Formula & Method & Result \\
\hline
cubic CoSi₂ (110)/Ruddlesden-Popper Ca₃Ti₂O₇ (100) stack & r²SCAN+rVV10 & shortest distance across the interface 1.70 Å; interfacial dipole energy 3.19 eV \\
C-type Lu₂O₃ (100)/pyrochlore La₂Sn₂O₇ (100) stack & r²SCAN+rVV10 & shortest distance across the interface 1.98 Å \\
Fm-3m Au(110) on C2/m Sc2Si2O7(010) & r²SCAN+rVV10 & shortest distance across the interface 2.34 Å; interfacial dipole energy 1.14 eV \\
cubic ZrMo₂ (100)/cubic KNiF₃ (100) stack & r²SCAN+rVV10 & shortest distance across the interface 2.20 Å; interfacial dipole energy -0.35 eV \\
cubic LiZn (111)/rhombohedral B (101̄1) stack & r²SCAN+rVV10 & shortest distance across the interface 2.08 Å; interfacial dipole energy -1.52 eV \\
orthorhombic CaTi₂O₄ (001)/cubic GaN (100) stack & r²SCAN+rVV10 & shortest distance across the interface 1.76 Å; interfacial dipole energy -3.99 eV \\
NaCl-type NdSb (100)/tetragonal BaHI (001) stack & r²SCAN+rVV10 & shortest distance across the interface 3.22 Å; interfacial dipole energy -0.10 eV \\
cubic GaP (110)/orthorhombic V₂MoO₈ (010) stack & r²SCAN+rVV10 & shortest distance across the interface 1.63 Å \\
orthorhombic BaAu₂P₄ (001)/tetragonal AlInP₂ (112) [zincblende (110)] stack & r²SCAN+rVV10 & shortest distance across the interface 2.23 Å \\
fcc Cu (110)/tetragonal Cu₂ZnSiTe₄ (110) stack & r²SCAN+rVV10 & shortest distance across the interface 2.41 Å; interfacial dipole energy -0.641 eV \\
tetragonal TiAl₃ (112)/rhombohedral Sb₂Te₂Se (0001) stack & r²SCAN+rVV10 & shortest distance across the interface 2.77 Å; interfacial dipole energy 0.0382 eV \\
Pm-3m SrTl(100) on R3m GeTe(11-20) & r²SCAN+rVV10 & shortest distance across the interface 2.65 Å; interfacial dipole energy -1.96 eV \\